When C₂H₄Sb₄ [Cc] is calculated with DFT-LDA, the unit cell volume (40 atoms) is 753.2 Å³ and the volume per atom is 18.83 Å³.
When WTaN2 [P3m1] is calculated with vdW-DF-cx, the conventional cell volume (4 atoms) is 49.10 Å³.
When Rb₃LuBrCl₅ [P1] is calculated with hybrid DFT (HSE06), the cell volume (Z = 1) is 362.5 Å³.
When K2BiAuO4 [C2/m] is calculated with DFT (r2SCAN), the cell volume V (Z = 2) is 279.4 Å³ and the volume per atom is 17.46 Å³.
When chalcopyrite copper indium sulfide is calculated with PBE+D3, the cell volume V is 340.8 Å³ and the number of formula units Z is 4.
When Na4TaO4 [I4/m] is calculated with DFT (PBE), the unit cell volume (18 atoms) is 282.6 Å³.
When NaBiNi₂O₆ [P312] is calculated with r2SCAN+U, the volume of the unit cell is 133.2 Å³ and the number of atoms in the cell is 10.
When ordered AgGaSe₀.₅S₁.₅ [C2] is calculated with DFT-LDA, the cell volume V (16 atoms) is 339.7 Å³.
We ran SG4 on Sc2NiIn8 [P4/mmm] and found that its volume of the unit cell is 233.4 Å³ and its number of formula units Z is 1.
We ran DFT-LDA on Ca₇Pt₃ [P6₃mc] and found that its unit cell volume is 523.6 Å³ and its number of formula units Z is 2.
We ran PBE+D3(BJ) on TaVMo₂Se₈ [P-6m2] and found that its cell volume (12 atoms) is 240.4 Å³.
We ran PET-OMat-S (machine-learned potential) on BAlAsBi [P3m1] and found that its unit cell volume is 84.90 Å³ and its number of atoms in the cell is 4.